Simulation summary

With PET-OMat-S (machine-learned potential), we obtain for wurtzite CdS [P63mc] a unit cell volume of 104.7 Å³ and a number of atoms in the cell of 4.

Calculations on CeHgF6 [Fm-3m] with DFT-r2SCAN yield a unit cell volume (32 atoms) of 704.0 Å³ and a volume per atom of 22.00 Å³.

With DFT-r2SCAN, we obtain for beta-NaFeO2-type MgSiN2 a unit cell volume (16 atoms) of 169.6 Å³.

Calculations on CdZnTe2 [Pmc21] with DFT-r2SCAN yield a volume of the conventional unit cell of 254.3 Å³ and a number of formula units Z of 2.

With DFT-PBEsol, we obtain for MnFeCo2Ge2 [Pmc21] a volume of the unit cell of 144.1 Å³ and a number of atoms in the cell of 12.

With DFT-PBEsol, we obtain for In4As3N [P-43m] a volume of the conventional unit cell (8 atoms) of 196.0 Å³.

With DFT-PBE, we obtain for Cu2GaAlO4 [P2/m] a conventional cell volume of 86.78 Å³ and a number of atoms in the cell of 8.

With PBE+D3(BJ), we obtain for HfSeTe [P3m1] a unit cell volume (3 atoms) of 79.23 Å³.

With PET-OMat-S (machine-learned potential), we obtain for MgCdSnSe2S [Cm] a unit cell volume of 558.5 Å³ and a number of formula units Z of 4.

With EAM (force field), we obtain for Ta3Ni4 [I4/mmm] (remark: doubtful: it relaxed to a cell whose proportions differ from the given one's by over 8%) a volume of the unit cell of 189.5 Å³, a number of atoms in the cell of 14 and a volume per atom of 13.54 Å³.

Calculations on HfZrB4 [P6/mmm] with DFT-PBEsol yield a unit cell volume of 59.45 Å³ and a number of formula units Z of 1.

With MACE-MPA-0+D3(BJ) (machine-learned potential), we obtain for HfSiO4 [F-43m] a unit-cell volume (Z = 4) of 558.2 Å³.